Formula & Symmetry & Case & Theory & Result & lab value \\
\hline
ScZr8Co9Ni3Sn9 & P31m & - & r²SCAN+DMFT at 600 K with a fixed double counting & smaller of the magnetic-ion shares of the valence and conduction band edge states in DMFT, taken as 0 when no gap exists or a wide band sets it 0.00 %; electronic heat capacity coefficient by DMFT 135 mJ/(mol K²) & - \\
CrY$_{6}$Sb$_{2}$ & P$\bar{6}$2m & - & r²SCAN+rVV10 & ΔE$_{hull}$ 7 meV/atom; cohesive energy 4.59 eV atom⁻¹; total DOS at the Fermi energy 0.52 per eV per atom; bare linear specific-heat coefficient γ$_{b}$ 10.98 mJ/(mol K²); crystal density 5.45 g/cm³; formation energy with SOC -0.655 eV atom⁻¹ & - \\
Li$_{4}$NH & I4$_{1}$/a & - & r2SCAN meta-GGA & S$_{vib}$(50 K) 1.8 J/(mol K); S$_{vib}$(100 K) 11.4 J/(mol K); S$_{vib}$(200 K) 43.2 J/(mol K); S$_{vib}$(298 K) 76.8 J/(mol K); S$_{vib}$(600 K) 159.6 J/(mol K); S$_{vib}$(1000 K) 230.4 J/(mol K) & - \\
CoB & Pnma & - & PBEsol+DMFT & coefficient of the T-linear term in the electronic heat capacity 0.620 mJ/(mol K²) & Sommerfeld coefficient 0.66 mJ/(mol K²) \\
γ-ZrH & P42/mmc & - & r2SCAN meta-GGA & S$_{vib}$(50 K) 3.4 J/(mol K); S$_{vib}$(100 K) 12.4 J/(mol K); S$_{vib}$(200 K) 26.6 J/(mol K); S$_{vib}$(298 K) 36.4 J/(mol K); S$_{vib}$(600 K) 58.4 J/(mol K); S$_{vib}$(1000 K) 79.2 J/(mol K) & - \\
Ni$_{9}$Mn$_{2}$Cr & P4/mmm & - & r2SCAN meta-GGA & ΔE$_{hull}$ 10 meV/atom; cohesive energy 4.44 eV atom⁻¹; total DOS at the Fermi energy 0.56 per eV per atom; bare linear specific-heat coefficient γ$_{b}$ 15.7 mJ/(mol K²); crystal density 8.61 g/cm³ & - \\
Cr$_{2}$P$_{3}$O$_{12}$ & R$\bar{3}$c & - & r²SCAN+U & S$_{vib}$(50 K) 24 J/(mol K); S$_{vib}$(100 K) 71 J/(mol K); S$_{vib}$(200 K) 180 J/(mol K); S$_{vib}$(298 K) 280 J/(mol K); S$_{vib}$(600 K) 510 J/(mol K); S$_{vib}$(1000 K) 709 J/(mol K) & - \\
Cr$_{2}$Sr$_{5}$N$_{6}$ & C2/c & - & r2SCAN meta-GGA & S$_{vib}$(50 K) 31 J/(mol K); S$_{vib}$(100 K) 100 J/(mol K); S$_{vib}$(200 K) 225 J/(mol K); S$_{vib}$(298 K) 324 J/(mol K); S$_{vib}$(600 K) 525 J/(mol K); S$_{vib}$(1000 K) 685 J/(mol K) & - \\
CuBaRb$_{2}$ & P$\bar{3}$m1 & - & a learned potential, harmonic, at constant volume, without any electrons' part, on a structure that the potential relaxed and DFT didn't & harmonic heat capacity at 298 K by a learned potential 98.8 J/(mol K) & - \\
RhCoY$_{2}$C & P4/mmm & - & r2SCAN meta-GGA & ΔE$_{hull}$ 97 meV/atom; cohesive energy 5.68 eV atom⁻¹; total DOS at the Fermi energy 0.39 per eV per atom; bare linear specific-heat coefficient γ$_{b}$ 4.60 mJ/(mol K²); crystal density 6.71 g/cm³ & - \\
AlGa$_{2}$Ir$_{3}$ & P4/mmm & - & r2SCAN meta-GGA & ΔE$_{hull}$ 12 meV/atom; cohesive energy 5.73 eV atom⁻¹; total DOS at the Fermi energy 0.24 per eV per atom; bare linear specific-heat coefficient γ$_{b}$ 3.30 mJ/(mol K²); crystal density 15 g/cm³; formation energy with SOC -0.599 eV atom⁻¹ & - \\
Co$_{3}$ScB$_{2}$ & P6/mmm & - & PBEsol+DMFT & coefficient of the T-linear term in the electronic heat capacity 8.478 mJ/(mol K²) & - \\
NiBa$_{4}$ & Pm$\bar{3}$m & - & r2SCAN meta-GGA & ΔE$_{hull}$ 74 meV/atom; cohesive energy 2.49 eV atom⁻¹; total DOS at the Fermi energy 0.86 per eV per atom; bare linear specific-heat coefficient γ$_{b}$ 10.15 mJ/(mol K²); crystal density 3.98 g/cm³ & - \\
Ga$_{4}$InCuTe$_{8}$ & P$\bar{4}$2m & - & r²SCAN+rVV10 & molar heat capacity at constant volume at 50 K 157 J/(mol K); molar heat capacity at constant volume at 100 K 263 J/(mol K); molar heat capacity at constant volume at 200 K 323 J/(mol K); molar heat capacity at constant volume at 298 K 337 J/(mol K); molar heat capacity at constant volume at 600 K 346 J/(mol K); molar heat capacity at constant volume at 1000 K 349 J/(mol K) & - \\
NiTiGe & Pnma & - & r2SCAN meta-GGA & molar heat capacity at constant volume at 50 K 11.4 J/(mol K); molar heat capacity at constant volume at 100 K 37.2 J/(mol K); molar heat capacity at constant volume at 200 K 61.2 J/(mol K); molar heat capacity at constant volume at 298 K 68.1 J/(mol K); molar heat capacity at constant volume at 600 K 73.2 J/(mol K); molar heat capacity at constant volume at 1000 K 74.1 J/(mol K) & - \\
Eu$_{2}$PBr & R$\bar{3}$m & - & r²SCAN+rVV10 & ΔE$_{hull}$ 0.0 meV/atom; cohesive energy 4.28 eV atom⁻¹; total DOS at the Fermi energy 0.40 per eV per atom; bare linear specific-heat coefficient γ$_{b}$ 3.72 mJ/(mol K²); crystal density 6.08 g/cm³ & - \\
Au$_{2}$Ba$_{2}$Sb & C2/m & - & r²SCAN+rVV10 & ΔE$_{hull}$ 108 meV/atom; cohesive energy 3.86 eV atom⁻¹; total DOS at the Fermi energy 0.39 per eV per atom; bare linear specific-heat coefficient γ$_{b}$ 4.55 mJ/(mol K²); crystal density 8.13 g/cm³; formation energy with SOC -0.881 eV atom⁻¹ & - \\
Cu$_{2}$Y$_{2}$O$_{5}$(010) & C2/m & film 5.8 angstroms in thickness & PBEsol+DMFT & coefficient of the T-linear term in the electronic heat capacity 42.498 mJ/(mol K²) & - \\
Mg$_{2}$Ba$_{3}$Sb$_{4}$ & C2/m & - & r²SCAN+rVV10 & ΔE$_{hull}$ 0.0 meV/atom; cohesive energy 3.46 eV atom⁻¹; total DOS at the Fermi energy 0.10 per eV per atom; bare linear specific-heat coefficient γ$_{b}$ 2.07 mJ/(mol K²); crystal density 4.98 g/cm³; formation energy with SOC -1.078 eV atom⁻¹ & - \\
CuPt$_{2}$Mo & Pmmm & - & r2SCAN meta-GGA & ΔE$_{hull}$ 66 meV/atom; cohesive energy 5.46 eV atom⁻¹; total DOS at the Fermi energy 0.55 per eV per atom; bare linear specific-heat coefficient γ$_{b}$ 5.16 mJ/(mol K²); crystal density 15.86 g/cm³; formation energy with SOC -0.227 eV atom⁻¹ & - \\
AlPtNiTi & F$\bar{4}$3m & - & r2SCAN meta-GGA & ΔE$_{hull}$ 7 meV/atom; cohesive energy 5.49 eV atom⁻¹; total DOS at the Fermi energy 0.79 per eV per atom; bare linear specific-heat coefficient γ$_{b}$ 7.44 mJ/(mol K²); crystal density 9.81 g/cm³; formation energy with SOC -0.835 eV atom⁻¹ & - \\
Sc6Rh7Al16 & Fm-3m & - & r2SCAN meta-GGA & ΔE$_{hull}$ 4 meV/atom; cohesive energy 5.02 eV atom⁻¹; total DOS at the Fermi energy 0.47 per eV per atom; bare linear specific-heat coefficient γ$_{b}$ 32.5 mJ/(mol K²); crystal density 5.08 g/cm³ & - \\
K3Cu3P2 & R-3m & - & r2SCAN meta-GGA & S$_{vib}$(50 K) 45.6 J/(mol K); S$_{vib}$(100 K) 120.8 J/(mol K); S$_{vib}$(200 K) 230.4 J/(mol K); S$_{vib}$(298 K) 303.2 J/(mol K); S$_{vib}$(600 K) 438.4 J/(mol K); S$_{vib}$(1000 K) 539.2 J/(mol K) & - \\
WNbB$_{2}$ & Pmc2$_{1}$ & - & PBEsol+DMFT & coefficient of the T-linear term in the electronic heat capacity 3.884 mJ/(mol K²) & - \\
GaZnCu$_{2}$S$_{4}$ & I$\bar{4}$2m & - & r2SCAN meta-GGA & ΔE$_{hull}$ 17 meV/atom; cohesive energy 3.66 eV atom⁻¹; total DOS at the Fermi energy 0.64 per eV per atom; bare linear specific-heat coefficient γ$_{b}$ 12.00 mJ/(mol K²); crystal density 4.38 g/cm³ & - \\
AuAg$_{3}$Ba$_{3}$ & C2/m & - & r2SCAN meta-GGA & ΔE$_{hull}$ 26 meV/atom; cohesive energy 2.99 eV atom⁻¹; total DOS at the Fermi energy 0.65 per eV per atom; bare linear specific-heat coefficient γ$_{b}$ 10.71 mJ/(mol K²); crystal density 6.64 g/cm³; formation energy with SOC -0.398 eV atom⁻¹ & - \\
RuCa$_{2}$H$_{6}$ & Fm$\bar{3}$m & - & r2SCAN meta-GGA & S$_{vib}$(50 K) 6.3 J/(mol K); S$_{vib}$(100 K) 27.0 J/(mol K); S$_{vib}$(200 K) 71.1 J/(mol K); S$_{vib}$(298 K) 108.0 J/(mol K); S$_{vib}$(600 K) 203.4 J/(mol K); S$_{vib}$(1000 K) 296.1 J/(mol K) & - \\
B20 CoSi & P2$_{1}$3 & - & r²SCAN+DMFT at 600 K with a fixed double counting, paramagnetic & E$_{g}$ (DMFT, paramagnetic) 0.0 eV; correlation-induced mass enhancement calculated with DMFT 1.28; DMFT-calculated electronic heat capacity coefficient per f.u. 0.9 mJ/(mol K²); largest single-axis instantaneous local moment from dynamical mean-field theory 1.28 μ_B; maximum single-axis long-lived local moment of the paramagnetic phase from DMFT 0.07 μ_B & Sommerfeld coefficient 1.1 mJ/(mol K²) (B20) \\
RhScGe & Pnma & - & PBEsol+DMFT & coefficient of the T-linear term in the electronic heat capacity 2.628 mJ/(mol K²) & - \\
InZn$_{2}$Ni & Cmcm & - & r2SCAN meta-GGA & ΔE$_{hull}$ 92 meV/atom; cohesive energy 2.60 eV atom⁻¹; total DOS at the Fermi energy 0.29 per eV per atom; bare linear specific-heat coefficient γ$_{b}$ 2.76 mJ/(mol K²); crystal density 8.05 g/cm³ & - \\
Ru$_{2}$La$_{2}$Na$_{3}$CsO$_{12}$ & P$\bar{4}$m2 & - & PBEsol+DMFT & coefficient of the T-linear term in the electronic heat capacity 44.88 mJ/(mol K²) & - \\
Ga$_{9}$Pd$_{2}$Sr$_{3}$ & Immm & - & r2SCAN meta-GGA & ΔE$_{hull}$ 64 meV/atom; cohesive energy 3.35 eV atom⁻¹; total DOS at the Fermi energy 0.35 per eV per atom; bare linear specific-heat coefficient γ$_{b}$ 11.5 mJ/(mol K²); crystal density 6.51 g/cm³ & - \\